r2SCAN+U run on orthorhombic VCuNa2F7 [Pnma] finished: energy above the hull (EAH) = 11 meV/atom, mass per unit volume = 3.54 g/cm³
r2SCAN+rVV10 run on orthorhombic YbBr2 [Pbca], absolute temperature 300 K finished: third- to second-order force ratio F3/F2 in percent at classical thermal displacements = 23, percentage contribution of four-phonon processes to the scattering of heat-carrying phonons = 7, coherence contribution to lattice thermal conductivity in percent = 20
DFT (r2SCAN) run on rhombohedral Co3WZr2 [R-3m] finished: average Bader volume of Zr = 14.0 Å3, average Bader volume of W = 18.8 Å3, average Bader volume of Co = 14.6 Å3
r2SCAN+rVV10 run on orthorhombic Zr2Ba3S7 [Cmmm] finished: energy above the hull (EAH) = 78 meV/atom, cohesive energy = 5.48 eV per atom, mass per unit volume = 4.34 g/cm³